1. ZnSn3O4 [#107], 2D sheet, 3 layers: PBE+D3(BJ) energy of cleavage 0.50 J m-2
2. Na2AlMoF6 [#139]: r2SCAN+U mean atomic volume 15.5 Å^3/atom
3. BaMg2Sb2 [P-3m1]: PBEsol softest optical mode frequency at q = 0 (negative if unstable) 69.81 1/cm, orientation-averaged phonon thermal conductivity at 300 K 6.228 W/m·K, κ_L perpendicular to c at 300 K 6.403 W/m·K, lattice thermal conductivity parallel to c (300 K) 5.876 W/m·K, average lattice thermal conductivity of the isotopically pure crystal at 300 K 6.345 W/m·K
4. HgSn(BO3)2 [#148]: r²SCAN magnetization M 0.00 μB per atom
5. Cu3Au-type HfRh3: PET-OMAD-S (machine-learned potential) G_Hill 108.7 GPa, Hill-averaged Young's modulus 280.5 GPa, elastic stiffness c11 315.9 GPa, elastic stiffness c12 175.6 GPa, elastic stiffness c44 145.8 GPa, ν_H 0.290
6. BiPaO4 [P4/nmm]: r²SCAN mass per unit volume 10.05 g/cm3, ΔE vs. competing phases 39 meV per atom, cohesive energy (E_coh) 6.14 eV per atom
7. K2HfI6 [#12]: r2SCAN+rVV10 formation energy per atom -1.34 eV per atom
8. vanadium monoselenide (VSe) [#194]: PBE (remark: not the ground state) magnetization M 1.13 μB per atom
9. AgBi6S9 [#12]: r2SCAN+rVV10 magnetization M 0.00 μB per atom
10. TaVC2 [#160]: PBE (remark: doubtful: it includes the strain energy of another functional's geometry) formation energy per atom 0.00 eV per atom
11. GaAlN2 [P4/mmm], +2.4% biaxial strain in the (001) plane, other dimensions held: PBEsol calculated minimum direct band gap 1.648 eV
12. disilicon dinitride oxide (Si2ON2) [#9]: r²SCAN magnetization M 0.00 μB per atom
13. stishovite (silicon dioxide) [#136], (110) slab, 14.8 Å film: non-SCC DFTB (tight binding) E_surf 0.66 J m-2; vs observed: SiO2 (amorphous): mean surface energy 0.259 J/m² (296 K, heat of solution)
14. Heusler Cu2HfAl [Fm-3m]: r2SCAN+rVV10 mass per unit volume 9.54 g/cm3, ΔE vs. competing phases 13 meV per atom, cohesive energy (E_coh) 5.03 eV per atom, total density of states (TDOS) at E_F 0.28 per eV per atom
15. anti-NiAs-type niobium mononitride: r²SCAN density of states N(E) averaged over approximately E_F ± 0.2 eV 0.174 states/eV per atom, Fermi-surface average of v_F 4.590 10⁵ m/s
16. GdOF [P63/m]: r²SCAN (remark: the magnetic order is undecided) largest local moment 6.81 μ_B, magnetisation μ_0M 0.00 T, energy of the lowest non-ferromagnetic order relative to the ferromagnetic state -1 meV per magnetic atom
17. Ba2CdSe3 [#62]: r²SCAN formation energy per atom -1.86 eV per atom
18. KAgThCl6 [#147], element: Ag, temperature: 600, vacancies: 0: PET-MAD corrected by r2SCAN+rVV10, by classical dynamics (remark: an upper limit) log Ag tracer diffusivity (or upper bound) in the defect-free crystal at 600 K -5.67 log₁₀ of cm²/s, log10 partial ionic conductivity of silver at 600 K with no defects introduced (DFT-corrected force-field MD, value or upper bound) -0.80 S/cm
19. PdPtF8 [#5]: r²SCAN formation energy per atom -1.41 eV per atom
20. YAuIn [#189]: r²SCAN mass per unit volume 9.74 g/cm3, ΔE vs. competing phases -75 meV per atom, cohesive energy (E_coh) 4.18 eV per atom, total density of states (TDOS) at E_F 0.34 per eV per atom
21. Li4NiSn [P6/mmm]: r²SCAN mass per unit volume 3.76 g/cm3, cohesive energy (E_coh) 2.58 eV per atom, total density of states (TDOS) at E_F 0.41 per eV per atom
22. Rh2BeAl [#123], compare: mixture: BEEF-vdW against the same mixture BEEF-vdW energy relative to the mixture of competing phases -9 meV per atom
23. TiCuAl [#156]: EAM (force field) mean atomic volume 15.7 Å^3/atom
24. SrB2S4 [#9]: LDA magnetization M 0.00 μB per atom